DFT results

## C40 niobium disilicide (space group P6₂22), at 300 K
r²SCAN results
frequency below which heat is carried (50%): 119 cm-1
frequency below which heat is carried (90%): 223 cm-1